Calculated properties

| Crystal | Symmetry | Theory | Result |
|---|---|---|---|
| rhombohedral TlO | R-3m | r²SCAN | unit cell volume (hexagonal axes) 199.4 Å³; number of formula units Z 6; volume per atom 16.62 Å³ |
| hexagonal BaZnGa | P63/mmc | HSE | unit cell volume 177.7 Å³; number of formula units Z 2 |
| CdInBiTe | R3m | GGA-PBEsol | unit cell volume (hexagonal axes, Z = 3) 433.4 Å³; volume per atom 36.12 Å³ |
| monoclinic SiGe2N4 | P21/m | r²SCAN | unit cell volume 163.2 Å³; number of atoms in the cell 14 |
| monoclinic Li4RhNbO6 | C2 | r²SCAN | unit cell volume (24 atoms) 217.4 Å³ |
| monoclinic GaAlS3 | Cc | r2SCANh | unit cell volume (20 atoms) 438.0 Å³; volume per atom 21.90 Å³ |
| ZrRh4Zn2Ge | P4/mmm | r²SCAN | unit cell volume 114.7 Å³; number of atoms in the cell 8 |
| MgGaSe2I | P2/m | GGA-PBE | unit cell volume (5 atoms) 144.6 Å³ |
| LiTaRuSn | F-43m | rMS-RPBEl | unit cell volume (Z = 4) 249.1 Å³ |
| orthorhombic SrAgPaS4 | Imma | r2SCAN+rVV10 | unit cell volume 682.6 Å³; number of formula units Z 4 |
| Pt5Pb3 | Cmmm | GGA-PBEsol | unit cell volume (16 atoms) 296.6 Å³; volume per atom 18.54 Å³ |
| orthorhombic YTe3 | Cmcm | LDA | unit cell volume 453.1 Å³; number of atoms in the cell 16 |
| trigonal RbFe2Cl6 | P3m1 | r2SCAN+U | unit cell volume 259.4 Å³; number of atoms in the cell 9 |
| trigonal Ca5Ta4O15 | P-3c1 | HSE | unit cell volume 596.6 Å³; number of atoms in the cell 48 |
| cubic Ir3In | Pm-3m | PET-MAD-S 1.6 (machine-learned potential) | unit cell volume (4 atoms) 61.83 Å³ |
| monoclinic Au3Ag4In2 | C2/m | vdW-DF3-opt2 | unit cell volume (Z = 2) 327.9 Å³ |
| Cd2Zn4S2TeSe3 | Cm | Stillinger-Weber (force field) | unit cell volume 587.0 Å³; number of formula units Z 2 |
| trigonal Pt3Mg2Cu | P-3m1 | MACE-MPA-0 (machine-learned potential) | unit cell volume (Z = 1) 92.82 Å³; volume per atom 15.47 Å³ |
| cubic Be6CdHgTe8 | F-43m | r²SCAN | unit cell volume 1642 Å³; number of formula units Z 4; volume per atom 25.66 Å³ |
| tetragonal Mg2VO4 | I41/amd | r²SCAN | unit cell volume (Z = 4) 288.4 Å³ |
| monoclinic ordered Pb3Hg0.5Zn0.5Te4 | P2/m | GFN1-xTB (tight binding) | unit cell volume 465.3 Å³; number of atoms in the cell 16 |
| Ge-IV | - | GGA-PBE | unit cell volume (16 atoms) 352.2 Å³ |
| SnO2 | C2/m | rigid-ion Morse (force field) | unit cell volume (Z = 8) 334.6 Å³ |
| BaMg2Al2N4 | P4/m | r²SCAN | unit cell volume (18 atoms) 230.9 Å³ |